[r2SCAN+rVV10 with HSE06 band edges] cubic Pt (100)/cubic CaF2 (111) stack (remark: this method failed a lab check: a barrier's change between two metals on one substrate): φ_Bn = 4.72 eV, φ_Bp = 4.77 eV
[r²SCAN] Y3Mo2N6 (yttrium molybdenum nitride) (#139): ε′(633 nm) = 3.5, ε″(633 nm) = 3.7
[r²SCAN] intermetallic Ti2Ni3Ir3 (#47): average Bader volume of Ti = 8.5 Å^3, average Bader volume of Ni = 11.4 Å^3, average Bader volume of Ir = 17.5 Å^3
[r2SCAN+rVV10] C14H21NO3 (#4): N-site V_zz = 2.52 ×10²¹ V/m², nitrogen electric field gradient (EFG) asymmetry parameter = 0.30, magnitude of C_Q(N) = 1.25 MHz, highest pure quadrupole resonance frequency of nitrogen = 1.03 MHz